Ru2GaAl [Fm-3m] by DFT-r2SCAN -> electron-phonon coupling constant λ 0.397, electron mean free path at room temperature 6.982 nm
rhombohedral Bi₂S₃ [R3̄c], (0001) slab, 6.2 Å thick film by DFT-r2SCAN -> conduction band minimum below the vacuum level 3.68 eV